DFT results

We ran PBE0 on an yttrium-on-germanium substitution next to hydrogen in an interstitial position in hexagonal GeO<sub>2</sub> (remark: the host may rearrange around Y_Ge–H_i(-2); at or just beyond a band edge in HSE06) and found that its E(0/-2) - E<sub>VBM</sub> is 5.85 eV and its E<sub>CBM</sub> - E(0/-2) is 0.36 eV.
We ran r2SCAN+rVV10 on Cs<sub>2</sub>SnSeS<sub>2</sub> in C2/m and found that its EFG V<sub>zz</sub> (Sn) is -14.2 ×10²¹ V/m², its EFG asymmetry (Sn) is 0.87, its EFG V<sub>zz</sub> (Se) is 39.5 ×10²¹ V/m² and its EFG asymmetry (Se) is 0.06.